| crystal | space group | case | functional | remark | result | lab value |
|---|---|---|---|---|---|---|
| ZnGa2Se4 | P-42m | - | AM05 | - | lowest optical phonon at the zone centre (negative if imaginary) 69.40 cm⁻¹ | - |
| Ba2RuO2Se2 | C2/m | at 300 K | r2SCAN | - | lattice thermal conductivity within one 100 nm grain (a) 3.6 W/(m K); lattice thermal conductivity within one 100 nm grain (b) 4.4 W/(m K); lattice thermal conductivity within one 100 nm grain (c) 1.8 W/(m K) | - |
| La2HgC2 | C2/c | - | HSE06 | - | theoretical band gap 0.00 eV | - |
| non-crystalline Si0.73Mg0.27O0.34N0.93 | - | - | r2SCAN+rVV10 | a learned potential made the glass | density 2.95 g/cm³ | - |
| rhombohedral Mg2MnIrO6 | R3, No. 146 | - | r2SCAN+U | - | magnetisation 0.23 T; spin polarisation at Fermi level 100 % | - |
| tetragonal YMgAl2 | P4/mmm, No. 123 | - | r2SCAN | - | unscreened plasma energy of free electrons 5.01 eV; least unscreened plasma energy over polarisations 4.96 eV; lowest plasmon 13.79 eV; sunlight absorbed by an opaque piece 41 %; daylight through a 10 nm film 16 %; width of hyperbolic range 0.00 eV | - |
| Ba8PdAu2N | Cmmm | - | r2SCAN | - | states at the Fermi level 0.72 per eV per atom | - |
| trigonal erbium(III) hydride | P-3c1, No. 165 | n-type carriers | r2SCAN with spin–orbit coupling | The undoped crystal's own electrons and holes change the coefficient by 10 μV/K or more up to 10¹⁹ per cm³ at 300 K, up to 10²⁰ at 600 K and up to 10²⁰ at 900 K, and the second set's often at heavier doping and lower temperature too. Those values, of which some even have their sign reversed, hang on the gap, and on giving electrons and holes the same relaxation time. r2SCAN can close a real gap. In the DFT code and without spin-orbit coupling, HSE06 gives these bands a gap of 0.15 eV | highest power factor over relaxation time (300 K) 2.0 ×10¹⁰ W/(m K² s); highest power factor over relaxation time (600 K) 6.3 ×10¹⁰ W/(m K² s); highest power factor over relaxation time (900 K) 12 ×10¹⁰ W/(m K² s) | - |
| Ti3Pd5 | P4/mmm | -1.2% uniaxial strain along [100] | HSE06 | - | volume 15.3 Å³ per atom | - |
| amorphous Ge16Se64Te20 | - | - | r2SCAN with HSE06's shift | a learned potential made the glass | refractive index at 1550 nm 2.884 | - |
| cubic Mg6HfS8 | Fm-3m, No. 225 | at 300 K | r2SCAN | - | frequency below which heat is carried in 100 nm grains (50%) 117 cm-1; frequency below which heat is carried in 100 nm grains (90%) 253 cm-1 | - |
| orthorhombic BaIn2 | Imma, No. 74 | - | HSE06 with spin–orbit coupling | - | undoped Seebeck coefficient (300 K) 1 μV/K; undoped Seebeck coefficient (600 K) 2 μV/K; undoped Seebeck coefficient (900 K) 4 μV/K | - |
| rhombohedral Ca2CdSO6 | R-3, No. 148 | - | PBEsol | - | lowest optical phonon at the zone centre (negative if imaginary) 137.6 cm⁻¹; mean electronic relative permittivity 4.348; long-wavelength refractive index (mean over directions) 2.085; birefringence (extraordinary less ordinary index) -0.052 | - |
| monoclinic Sr3LaCo4O12 | Pm, No. 6 | - | r2SCAN+U | - | energy above hull 14 meV/atom; density 5.72 g/cm³ | - |
| rhombohedral Pd4Zn3In | R-3m, No. 166 | - | r2SCAN | - | interband ε2 (3 eV) 5.9; interband ε2 (5 eV) 6.3 | - |
| Zn2Sn2AsP3 | C2 | C on P's site, site 2b at 0 0.78 0.5 | DD-RSH-CAM | - | transition level above valence band (0/-1) 0.02 eV; transition level below conduction band (0/-1) 1.44 eV | - |
| triclinic Mg3CdHg2Se2Te4 | P1, No. 1 | - | PET-OMat-S (machine-learned potential) | - | bulk modulus 37 GPa | - |
| K3Re2OBr10 | I422 | - | r2SCAN+rVV10 | - | mean Bader basin volume (K) 21.6 Å³; mean Bader basin volume (Re) 13.9 Å³; mean Bader basin volume (O) 12.4 Å³; mean Bader basin volume (Br) 36.3 Å³ | - |
| monoclinic NaFeSe2 | C2/c, No. 15 | - | HSE06 | - | theoretical band gap 2.14 eV | - |
| orthorhombic LaNi2Ga2 | Fddd, No. 70 | - | r2SCAN | - | absorption of a small sphere in water (400 to 700 nm) 20 μm²/μm³; absorption of a small sphere in water (700 to 1350 nm) 6.8 μm²/μm³ | - |
| orthorhombic Li(NH3)I | Cmc2_1, No. 36 | - | r2SCAN+rVV10 | - | energy above hull 0.0 meV/atom; cohesive energy 3.24 eV/atom; density 2.65 g/cm³; formation energy with spin-orbit coupling -0.752 eV/atom | - |
| rhombohedral Cu2Cd2O5 | R-3m, No. 166 | - | r2SCAN | the magnetic order is undecided | largest atomic moment 0.15 μB; magnetisation 0.06 T; size of the spin polarisation at Fermi level 8 %; lead of parallel spins over the best other order 1 meV per magnetic atom | - |
| tetragonal Ta2Co2AlSb | I-42d, No. 122 | at 600 K | r2SCAN | - | frequency below which heat is carried in 100 nm grains (50%) 81 cm-1; frequency below which heat is carried in 100 nm grains (90%) 168 cm-1 | - |
| tetragonal BaPt2As2 | I4/mmm, No. 139 | neutral missing Pt atom (VPt) (4-fold site), 30-atom cell, from the pure elements | r2SCAN | - | formation energy -0.11 eV | - |
| SnF3 | Fm-3m | holes | HSE06 with spin–orbit coupling | - | Seebeck coefficient at 900 K (doping 1e+18 per cm³) 773 μV/K; Seebeck coefficient at 900 K (doping 1e+19 per cm³) 575 μV/K; Seebeck coefficient at 900 K (doping 1e+20 per cm³) 376 μV/K; Seebeck coefficient at 900 K (doping 1e+21 per cm³) 174 μV/K | - |
| cubic Tl4Pa3SbO12 | Im-3m, No. 229 | - | r2SCAN | - | energy above hull 34 meV/atom; cohesive energy 5.73 eV/atom; density 9.57 g/cm³; formation energy with spin-orbit coupling -2.504 eV/atom | - |
| rhombohedral CaY2TiO6 | R3, No. 146 | on the lattice of CaIn2TiO6 | GW (G0W0@HSE06) | - | theoretical smallest direct gap 6.443 eV | - |
| monoclinic RbLiYCl5 | C2/c, No. 15 | - | r2SCAN with spin–orbit coupling | - | r2SCAN gap with the coupling 5.32 eV | - |
| tetragonal Pb2SeTe | P4/nmm, No. 129 | +1.6% biaxial strain in the (001) plane | PET-OMat-S (machine-learned potential) | - | lowest optical phonon at the zone centre (negative if imaginary) -53.29 cm⁻¹ | - |
| LiClO4·3H2O | P63mc | - | HSE06 | - | electronic permittivity 2.22; refractive index 1.49; birefringence 0.048; reflectance below the gap 0.039; electronic polarisability 9.00 Å³ per formula unit | refractive index = 1.4832 (hexagonal, single crystal, at 589 nm, in the basal plane, 298 K) |
| hexagonal Li2Sb | P-62c, No. 190 | holes in the valence band | HSE06 with spin–orbit coupling | - | Seebeck coefficient at 600 K (doping 1e+18 per cm³) 9 μV/K; Seebeck coefficient at 600 K (doping 1e+19 per cm³) 9 μV/K; Seebeck coefficient at 600 K (doping 1e+20 per cm³) 8 μV/K; Seebeck coefficient at 600 K (doping 1e+21 per cm³) 2 μV/K | - |
| orthorhombic CaIrSi2 | Cmcm, No. 63 | - | r2SCAN | - | states at Fermi level with spin-orbit coupling 0.38 per eV per atom; cohesive energy with spin-orbit coupling 5.23 eV/atom | - |